Computed values

Within PBEsol+DMFT, tetragonal intermetallic Co₉ZnGa₂ (space group P4/mmm, tetragonal) (-3% biaxial strain in the (001) plane) is found to have a long-time d-shell moment in the paramagnet (maximum over sites) of 0.805 μ_B, a highest instantaneous on-site magnetic moment of the d electrons of 1.572 μ_B and a mass enhancement m*/m of 2.330. Co2AuIn (space group P4/mmm) was studied in PBEsol+DMFT, where its long-time d-shell moment in the paramagnet (maximum over sites) equals 1.053 μ_B, its highest instantaneous on-site magnetic moment of the d electrons equals 1.625 μ_B and its mass enhancement m*/m equals 3.346. Within PBEsol+DMFT, Ca2MnI6 (space group R-3) is found to have a long-time d-shell moment in the paramagnet (maximum over sites) of 4.876 μ_B and a highest instantaneous on-site magnetic moment of the d electrons of 4.888 μ_B. Within PBEsol+DMFT, rhombohedral intermetallic Y₄PdAu₂Zn (space group R3̄m, rhombohedral) (-2% uniaxial strain along [11-20]) is found to have a long-time d-shell moment in the paramagnet (maximum over sites) of 0.000 μ_B, a highest instantaneous on-site magnetic moment of the d electrons of 0.730 μ_B and a mass enhancement m*/m of 1.001. tetragonal intermetallic CrIr₄Rh₂Pd (space group P4̄m2, tetragonal) was studied in PBEsol+DMFT, where its long-time d-shell moment in the paramagnet (maximum over sites) equals 0.576 μ_B, its highest instantaneous on-site magnetic moment of the d electrons equals 2.119 μ_B and its mass enhancement m*/m equals 1.186. Within PBEsol+DMFT, tetragonal intermetallic TaMn₄Mo₅ (space group P4/mmm, tetragonal) (remark: doubtful: the result may owe much to the strain of another method's geometry) is found to have a long-time d-shell moment in the paramagnet (maximum over sites) of 1.465 μ_B, a highest instantaneous on-site magnetic moment of the d electrons of 2.410 μ_B and a mass enhancement m*/m of 2.417. monoclinic intermetallic NbIr₅ (space group P2/m, monoclinic) was studied in PBEsol+DMFT, where its long-time d-shell moment in the paramagnet (maximum over sites) equals 0.000 μ_B, its highest instantaneous on-site magnetic moment of the d electrons equals 1.686 μ_B and its mass enhancement m*/m equals 1.005. Fe3Ni (space group P4/mmm) was studied in PBEsol+DMFT, where its long-time d-shell moment in the paramagnet (maximum over sites) equals 2.217 μ_B and its highest instantaneous on-site magnetic moment of the d electrons equals 2.571 μ_B. cubic Cs₂CrBr₆ (cesium chromium bromide) (space group Fm3̄m, cubic) (+3% uniaxial strain along [110], other dimensions held) was studied in PBEsol+DMFT, where its long-time d-shell moment in the paramagnet (maximum over sites) equals 3.145 μ_B and its highest instantaneous on-site magnetic moment of the d electrons equals 3.381 μ_B. V substituting for Al in tau-MnAl (space group P4/mmm) (1 in 16) was studied in PBEsol+DMFT, where its long-time d-shell moment in the paramagnet (maximum over sites) equals 2.477 μ_B and its highest instantaneous on-site magnetic moment of the d electrons equals 2.909 μ_B. Within PBEsol+DMFT, TiAg6Al5 (space group Cmmm) is found to have a long-time d-shell moment in the paramagnet (maximum over sites) of 0.520 μ_B, a highest instantaneous on-site magnetic moment of the d electrons of 1.753 μ_B and a mass enhancement m*/m of 1.240. Within PBEsol+DMFT, tetragonal intermetallic TaTi₅Fe₄Cu₂ (space group I4/mmm, tetragonal) is found to have a long-time d-shell moment in the paramagnet (maximum over sites) of 0.261 μ_B, a highest instantaneous on-site magnetic moment of the d electrons of 1.707 μ_B and a mass enhancement m*/m of 1.307. monoclinic VNO (space group P2₁/c, monoclinic) was studied in PBEsol+DMFT, where its long-time d-shell moment in the paramagnet (maximum over sites) equals 0.000 μ_B and its highest instantaneous on-site magnetic moment of the d electrons equals 1.511 μ_B. tetragonal Fe₃Co₄Ge (iron cobalt germanide) (space group P4/mmm, tetragonal) (at 4 GPa) was studied in PBEsol+DMFT, where its long-time d-shell moment in the paramagnet (maximum over sites) equals 2.516 μ_B and its highest instantaneous on-site magnetic moment of the d electrons equals 2.741 μ_B. Within PBEsol+DMFT, monoclinic CrWN₂ (chromium tungsten nitride) (space group Cm, monoclinic) is found to have a long-time d-shell moment in the paramagnet (maximum over sites) of 2.395 μ_B and a highest instantaneous on-site magnetic moment of the d electrons of 2.822 μ_B. Neutral Pt on the Co site in tetragonal intermetallic CoPt₄ (space group I4/mmm, tetragonal) (25-atom cell) was studied in PBEsol+DMFT, where its long-time d-shell moment in the paramagnet (maximum over sites) equals 1.584 μ_B and its highest instantaneous on-site magnetic moment of the d electrons equals 1.929 μ_B. Cu2Li2MoO4 (space group C2/m) was studied in PBEsol+DMFT, where its long-time d-shell moment in the paramagnet (maximum over sites) equals 0.442 μ_B, its highest instantaneous on-site magnetic moment of the d electrons equals 1.722 μ_B and its mass enhancement m*/m equals 1.250. Within PBEsol+DMFT, tetragonal Pb₂Cr₃As₂O₂ (space group I4̄m2, tetragonal) (-1% biaxial strain in the (001) plane) is found to have a long-time d-shell moment in the paramagnet (maximum over sites) of 3.683 μ_B and a highest instantaneous on-site magnetic moment of the d electrons of 3.784 μ_B. rhombohedral SrNiPdSi (strontium nickel palladium silicide) (space group R3m, rhombohedral) was studied in PBEsol+DMFT, where its long-time d-shell moment in the paramagnet (maximum over sites) equals 0.056 μ_B, its highest instantaneous on-site magnetic moment of the d electrons equals 0.935 μ_B and its mass enhancement m*/m equals 1.117. Within PBEsol+DMFT, monoclinic intermetallic MnIrZn₄ (space group C2/m, monoclinic) is found to have a long-time d-shell moment in the paramagnet (maximum over sites) of 3.256 μ_B and a highest instantaneous on-site magnetic moment of the d electrons of 3.420 μ_B. orthorhombic WMn₂B₄ (tungsten manganese boride) (space group Immm, orthorhombic) (+4.5% biaxial strain in the (010) plane, other dimensions held) was studied in PBEsol+DMFT, where its long-time d-shell moment in the paramagnet (maximum over sites) equals 1.619 μ_B and its highest instantaneous on-site magnetic moment of the d electrons equals 2.423 μ_B. trigonal MoSn₂SSe₅ (space group P3m1, trigonal) was studied in PBEsol+DMFT, where its long-time d-shell moment in the paramagnet (maximum over sites) equals 0.926 μ_B, its highest instantaneous on-site magnetic moment of the d electrons equals 2.074 μ_B and its mass enhancement m*/m equals 1.803. Within PBEsol+DMFT, trigonal NbTiMoS₆ (niobium titanium molybdenum sulfide) (space group P3m1, trigonal) is found to have a long-time d-shell moment in the paramagnet (maximum over sites) of 0.235 μ_B, a highest instantaneous on-site magnetic moment of the d electrons of 1.744 μ_B and a mass enhancement m*/m of 1.142. Within PBEsol+DMFT, delafossite CuAlO₂ (space group R3̄m, rhombohedral) (-2% biaxial strain in the (11-20) plane) is found to have a long-time d-shell moment in the paramagnet (maximum over sites) of 0.005 μ_B and a highest instantaneous on-site magnetic moment of the d electrons of 0.377 μ_B. Within PBEsol+DMFT, rhombohedral intermetallic Fe₂CoNi₂ (101̄1) (space group R3̄m, rhombohedral) (4.3 Å film) is found to have a long-time d-shell moment in the paramagnet (maximum over sites) of 2.624 μ_B and a highest instantaneous on-site magnetic moment of the d electrons of 2.813 μ_B. Within PBEsol+DMFT, tetragonal intermetallic Hf₄RhIn (space group P4/mmm, tetragonal) is found to have a long-time d-shell moment in the paramagnet (maximum over sites) of 0.042 μ_B, a highest instantaneous on-site magnetic moment of the d electrons of 1.223 μ_B and a mass enhancement m*/m of 1.019. triclinic C₁₀H₂CuF₁₂O₄ (space group P1̄, triclinic) was studied in PBEsol+DMFT, where its long-time d-shell moment in the paramagnet (maximum over sites) equals 0.830 μ_B and its highest instantaneous on-site magnetic moment of the d electrons equals 0.932 μ_B. Within PBEsol+DMFT, the (101̄0) surface plane of trigonal Hf₂VC₃ (hafnium vanadium carbide) (space group P3̄m1, trigonal) (5.5 Å film) is found to have a long-time d-shell moment in the paramagnet (maximum over sites) of 0.095 μ_B, a highest instantaneous on-site magnetic moment of the d electrons of 1.717 μ_B and a mass enhancement m*/m of 1.093. Within PBEsol+DMFT, tetragonal Ba₂CrO₃F (100) (space group P4/nmm, tetragonal) (5.9 Å film) is found to have a long-time d-shell moment in the paramagnet (maximum over sites) of 2.914 μ_B and a highest instantaneous on-site magnetic moment of the d electrons of 3.043 μ_B. Mo4Co3Ir3 (space group P3m1) was studied in PBEsol+DMFT, where its long-time d-shell moment in the paramagnet (maximum over sites) equals 0.863 μ_B, its highest instantaneous on-site magnetic moment of the d electrons equals 1.777 μ_B and its mass enhancement m*/m equals 1.724. Within PBEsol+DMFT, cubic perovskite SrNiO₃ is found to have a long-time d-shell moment in the paramagnet (maximum over sites) of 0.071 μ_B, a highest instantaneous on-site magnetic moment of the d electrons of 1.208 μ_B and a mass enhancement m*/m of 1.080. orthorhombic CrSiO₃ (space group Pmma, orthorhombic) was studied in PBEsol+DMFT (remark: not the ground state), where its long-time d-shell moment in the paramagnet (maximum over sites) equals 3.899 μ_B and its highest instantaneous on-site magnetic moment of the d electrons equals 3.951 μ_B.